Simulation summary

formula  space group  theory  result
LiBC  P-6m2, no. 187  LAK  volume of the conventional unit cell 23.26 Å³; number of atoms in the cell 3; volume per atom 7.753 Å³
Cd<sub>3</sub>S<sub>2</sub>Se  Cm, no. 8  MACE-MPA-0 (machine-learned potential)  volume of the unit cell 661.6 Å³; number of atoms in the cell 24